DFT results

Task: estimate the evGW0@r²SCAN result for SiGe (P-6m2) (-0.75% biaxial strain in the (10-10) plane).
Answer: theoretical E$_{gap}$ 0.92 eV
Experimentally, Si0.5Ge0.5 (alloy, amorphous) has an optical gap of 1.43 eV (film, hydrogenated a-Si,Ge:H, about 50 at.% Ge, magnetron sputtered, Tauc plot).

Task: estimate the r²SCAN+U result for NpMoO$_4$(OH)$_2$ (P$\bar{1}$, no. 2).
Answer: theoretical smallest direct band-gap energy E$_g$,dir 1.87 eV and bandgap calculated with spin–orbit coupling (SOC) 1.69 eV